With r2SCAN with HSE06 band edges, we obtain for Se_{i} in chalcopyrite GaCuSe2 (in the growth environment that most promotes this defect) a formation energy with Fermi level at valence band top (charge +1) of 2.32 eV, a formation energy with Fermi level at valence band top (charge 0) of 2.62 eV, a formation energy with Fermi level at valence band top (charge -1) of 4.39 eV and a formation energy with Fermi level at valence band top (charge -2) of 5.88 eV.
Calculations on F on Se's site in MgZnSe2 (space group Pmn21) (site 2a at 0 0.87 0.24, in the growth that favours it most) with r2SCAN+rVV10 with HSE06 band edges yield a formation energy with Fermi level at valence band top (charge +1) of -0.09 eV and a formation energy with Fermi level at valence band top (charge -1) of 4.62 eV.
Calculations on V_{Sn} in monoclinic Sn2Zr3Se8 (space group #12) (in the growth environment that most promotes this defect) with r2SCAN+rVV10 with HSE06 band edges (remark: further charges may be stable) yield a formation energy with Fermi level at valence band top (charge +2) of 1.93 eV, a formation energy with Fermi level at valence band top (charge 0) of 1.05 eV and a formation energy with Fermi level at valence band top (charge -2) of 1.16 eV.
Calculations on V_{Te} in rhombohedral Sb2Te2S (space group #166) (in the growth environment that most promotes this defect) with r2SCAN+rVV10 with HSE06 band edges (remark: further charges may be stable) yield a formation energy with Fermi level at valence band top (charge +2) of 0.78 eV and a formation energy with Fermi level at valence band top (charge 0) of 1.37 eV.
With r2SCAN+rVV10 with HSE06 band edges, we obtain for F_{Se} in orthorhombic Mg4Se3S (space group #31) (4b lattice site, (x, y, z) = (0.25, 0.33, 0.12), growth limit where this defect forms most easily) a formation energy with Fermi level at valence band top (charge +1) of -0.94 eV, a formation energy with Fermi level at valence band top (charge 0) of 2.05 eV and a formation energy with Fermi level at valence band top (charge -1) of 5.42 eV.
Calculations on Be_{B} in trigonal Ba2BO3Br (space group #164) (in the growth environment that most promotes this defect) with r2SCAN with HSE06 band edges (remark: further charges may be stable) yield a formation energy with Fermi level at valence band top (charge +1) of 1.10 eV, a formation energy with Fermi level at valence band top (charge 0) of 0.99 eV and a formation energy with Fermi level at valence band top (charge -1) of 2.35 eV.
With r2SCAN+rVV10 with HSE06 band edges, we obtain for F on O's site in alpha-V2O5 (space group Pmmn) (site 4e at 0.25 0.1 0.49, in the growth that favours it most) a formation energy with Fermi level at valence band top (charge +1) of -2.03 eV and a formation energy with Fermi level at valence band top (charge 0) of 0.40 eV.
With r2SCAN+rVV10 with HSE06 band edges, we obtain for V_{In} in rhombohedral In4CdAs4S (space group #160) (3a site, fractional coordinates 0, 0, 0.4, growth limit where the defect forms most readily) (remark: further charges may be stable) a formation energy with Fermi level at valence band top (charge -2) of 2.92 eV and a formation energy with Fermi level at valence band top (charge -3) of 3.59 eV.